cubic Co₃Te₄ in Fd3̄m
functional: PW91
remark: doubtful
total spin moment per formula unit: 0.31 μB

trigonal VI₂ in P3̄m1
functional: LDA+U
remark: other calculations of this phase find no net moment
magnetic moment per formula unit: 3.0 μB

monoclinic URh₂K₂Se₆ in C2/m
functional: r2SCAN+rVV10
net magnetic moment: 0.00 μB per formula unit

rhombohedral Ni₂Ac₂Cl in R3̄m
functional: r2SCAN+rVV10
remark: the magnetic order is undecided
total magnetic moment: 0.33 μB per formula unit

Sc4In2C in I4/mmm
functional: r2SCAN
remark: the magnetic order is undecided
total spin moment per formula unit: 0.41 μB

tetragonal InCd₂CuSe₄ in I4̄2m
functional: HSEsol
total magnetic moment: 0.00 μB per formula unit

MnNi4Ge6 in I-42m
functional: LDA
remark: another spin order may be lower
net magnetic moment: 3.79 μB per formula unit

tetragonal Sn₃Ni₁₂Te₂ in I4̄m2
functional: r2SCAN
total spin moment: 0.00 μB per formula unit